Computed values

r2SCAN predicts that VPt$_{9}$Al$_{2}$ in P4/mmm has a DOS at E$_{F}$ of 0.62 per eV per atom.
r2SCAN gives CaAu$_{4}$Zn$_{2}$Al in R$\bar{3}$m a DOS at E$_{F}$ of 0.32 per eV per atom.
r2SCAN predicts that Sc$_{2}$ZrGa$_{6}$ in P6/mmm has a DOS at E$_{F}$ of 0.31 per eV per atom.
r2SCAN predicts that La$_{3}$Cu$_{2}$In$_{7}$ in R$\bar{3}$m has a DOS at E$_{F}$ of 0.45 per eV per atom.
r2SCAN predicts that Ba$_{3}$Mg$_{7}$Al$_{2}$ in R$\bar{3}$m has a DOS at E$_{F}$ of 0.63 per eV per atom.
r2SCAN+rVV10 predicts that In$_{2}$Ta$_{3}$Se$_{6}$ in P$\bar{6}$m2 has a DOS at E$_{F}$ of 0.29 per eV per atom.
r2SCAN gives Cu$_{3}$Au$_{4}$ in C2/m a DOS at E$_{F}$ of 0.28 per eV per atom.
r2SCAN+rVV10 gives PdSn$_{6}$Bi$_{2}$ in P$\bar{6}$2m a DOS at E$_{F}$ of 0.41 per eV per atom.
r2SCAN predicts that TiV$_{2}$Ru in Immm has a DOS at E$_{F}$ of 0.56 per eV per atom.
r2SCAN gives TiMn3Pt12 in P4/mmm a DOS at E$_{F}$ of 0.72 per eV per atom.
r2SCAN+rVV10 gives MnUTe3 in Cmcm a DOS at E$_{F}$ of 0.48 per eV per atom.
r2SCAN gives Mg$_{2}$IrAl in P6$_{3}$/mmc a DOS at E$_{F}$ of 0.58 per eV per atom.
r2SCAN gives W$_{2}$Pd$_{3}$Pt in Pmm2 a DOS at E$_{F}$ of 0.54 per eV per atom.
r2SCAN+rVV10 gives HgBiAs in R3m a DOS at E$_{F}$ of 0.17 per eV per atom.
r2SCAN+rVV10 predicts that Sr$_{6}$Sb$_{2}$N in P2$_{1}$/c has a DOS at E$_{F}$ of 0.46 per eV per atom.
r2SCAN predicts that YRh$_{4}$Zn$_{3}$ in P4/mmm has a DOS at E$_{F}$ of 0.45 per eV per atom.
r2SCAN gives Sc6Ni2Ag in Immm a DOS at E$_{F}$ of 1.09 per eV per atom.
r2SCAN gives Au$_{3}$Ga$_{2}$Bi in Pmmn a DOS at E$_{F}$ of 0.30 per eV per atom.
r2SCAN+rVV10 predicts that Sr$_{2}$IrP in Amm2 has a DOS at E$_{F}$ of 0.28 per eV per atom.
r2SCAN gives ordered Hf$_{1.5}$Zr$_{0.5}$Ru in P4/mmm a DOS at E$_{F}$ of 0.57 per eV per atom.
r2SCAN predicts that Ag$_{5}$F$_{8}$ in C2/m has a DOS at E$_{F}$ of 0.23 per eV per atom.
r2SCAN gives Sr2Au4Al3Ge in P-4m2 a DOS at E$_{F}$ of 0.36 per eV per atom.
r2SCAN gives MgTa$_{2}$Ru$_{5}$B$_{2}$ in P4/mbm a DOS at E$_{F}$ of 0.51 per eV per atom.
r2SCAN predicts that V5W2Fe in I4/mmm has a DOS at E$_{F}$ of 0.71 per eV per atom.